PBE+D4 gives InAl2As3 in P3m1 a cell volume (6 atoms) of 148.1 Å³ and a volume per atom of 24.68 Å³.
PBEsol predicts that Fe6CoGe in P4/mmm has a conventional cell volume (8 atoms) of 90.33 Å³.
MACE-MPA-0 (machine-learned potential) gives Nb2AsP in Pc a conventional cell volume of 263.8 Å³ and a number of formula units Z of 4.
PBEsol predicts that PbS in P63/mmc has a unit cell volume of 104.2 Å³ and a number of atoms in the cell of 4.
r2SCAN predicts that ordered TiGe0.5Si1.5 in Amm2 has a volume of the unit cell (12 atoms) of 176.0 Å³.
EAM (force field) gives CoCuAl2 in Cmme (remark: doubtful: it relaxed to a cell whose proportions differ from the given one's by over 8%) a conventional cell volume (Z = 4) of 226.9 Å³.
PET-OMAD-S+D3(BJ) (machine-learned potential) predicts that cubic BaTiO3 in Pm-3m has a unit cell volume of 61.48 Å³ and a number of atoms in the cell of 5.
WC gives CaRuZn2 in P4/mmm a cell volume of 67.49 Å³ and a number of atoms in the cell of 4.
r2SCAN gives wurtzite ZnS in P63mc a cell volume (Z = 2) of 78.40 Å³ and a volume per atom of 19.60 Å³.
HISS gives WC-type MoP a volume of the unit cell of 27.79 Å³, a number of formula units Z of 1 and a volume per atom of 13.89 Å³.
MACE-MPA-0+D3(BJ) (machine-learned potential) gives La2Hf2O5Se2 in I4/mmm a unit-cell volume (Z = 2) of 405.9 Å³.
LDA gives ordered Zn0.5Cd0.5S0.25Se0.5Te0.25 in Amm2 a cell volume (16 atoms) of 401.6 Å³.